First-principles data

Within r2SCAN shifted to the HSE06 gap, FrNp2O6 (space group P-1) is found to have an index of refraction at 60° to the a-axis for a wavelength of 589 nm of 1.98, a refractive index at 589 nm at 36° to the c axis of 2.03 and a refractive index at 589 nm in a direction 47° from the b axis of 2.06.
Within r2SCAN+rVV10 shifted to the HSE06 gap, Tl3LaEr2Te6 (space group C2/m) is found to have a n (E ∥ b, λ = 589 nm) of 3.42, an index of refraction at 5° to the a-axis for a wavelength of 589 nm of 3.42 and a 589 nm index of refraction with vibration direction nearly normal to (001) of 3.47.
RbPuTiCl6 (space group C2/c) was studied in r2SCAN+U+rVV10 shifted to the HSE06 gap, where its n (E ∥ b, λ = 589 nm) equals 0.98, its index of refraction at 5° to the a-axis for a wavelength of 589 nm equals 1.55 and its 589 nm index of refraction with vibration direction nearly normal to (001) equals 1.71.
Within r2SCAN+rVV10 shifted to the HSE06 gap, C26H18Br4CuN4O2 (space group P-1) is found to have a refractive index at 589 nm in a direction 53° from the b axis of 1.68, a refractive index at 589 nm at 39° to the c axis of 1.96 and an index of refraction at 26° to the a-axis for a wavelength of 589 nm of 2.40.